Simulation summary

Task: estimate the r2SCAN meta-GGA result for orthorhombic LaTaO4 (space group Pbca, #61).
Answer: conventional cell volume 664.8 Å³ and number of formula units Z 8

Q: What does r2SCAN+D3(BJ) give for trigonal WSSe (space group P-3m1, #164)?
A: The conventional cell volume (Z = 2) is 115.3 Å³ and the volume per atom is 19.22 Å³.

Q: What does r2SCAN meta-GGA give for orthorhombic Y4Mg3Ag10 (space group Cmce, #64)?
A: The conventional cell volume (68 atoms) is 1402 Å³ and the volume per atom is 20.62 Å³.

Task: estimate the r2SCAN+rVV10 result for Hg2SnCl6 (space group I-4).
Answer: conventional cell volume 564.1 Å³ and number of atoms in the cell 18

Q: What does PET-OMat-S+D3(BJ) (machine-learned potential) give for monoclinic AgHg2AlSe3S (space group Cm, #8)?
A: The conventional cell volume is 413.0 Å³ and the number of formula units Z is 2.

Q: What does DFT (PBEsol) give for orthorhombic Sc2Pt3Pd3 (space group Pmmm, #47)?
A: The conventional cell volume is 123.0 Å³, the number of formula units Z is 1 and the volume per atom is 15.38 Å³.

Task: estimate the r2SCAN meta-GGA result for monoclinic TiIr2O6 (space group P21/c, #14).
Answer: conventional cell volume 759.6 Å³ and number of atoms in the cell 72

Q: What does DFT (PBEsol) give for Nb2W3 (space group I4/mmm)?
A: The conventional cell volume (Z = 2) is 163.0 Å³.

Task: estimate the r2SCAN meta-GGA result for monoclinic Pd8Au2Hg (space group C2/m, #12).
Answer: conventional cell volume (Z = 2) 347.8 Å³

Task: estimate the DFT (PBEsol) result for tetragonal Cr4Fe3RuN2 (space group I4/mmm, #139) (remark: doubtful).
Answer: conventional cell volume (Z = 2) 207.3 Å³

Q: What does HSEsol give for monoclinic Cd2Zn2Te3Se (space group C2, #5)?
A: The conventional cell volume is 467.5 Å³ and the number of formula units Z is 2.

Q: What does MACE-MPA-0 (machine-learned potential) give for hexagonal Hf2InN (space group P63/mmc, #194)?
A: The conventional cell volume is 134.4 Å³ and the number of formula units Z is 2.

Task: estimate the BLYP result for Ti2AlN (space group P63/mmc).
Answer: conventional cell volume (Z = 2) 110.5 Å³

Task: estimate the r2SCAN meta-GGA result for Li3Pd3Al2 (space group R3m).
Answer: conventional cell volume (hexagonal axes) 327.8 Å³ and number of atoms in the cell 24

Q: What does r2SCAN+D3(BJ) give for rhombohedral KOsF6 (space group R-3m, #166)?
A: The conventional cell volume (hexagonal axes) is 355.2 Å³ and the number of atoms in the cell is 24.

Q: What does DFT (PBEsol) give for MnP-type ZrTe (space group Pnma, #62)?
A: The conventional cell volume (Z = 4) is 189.9 Å³.